Pd₂PbGe (Pmn2₁, No. 31) was studied in DFT-LDA, where its unit-cell volume (Z = 2) equals 142.4 Å³.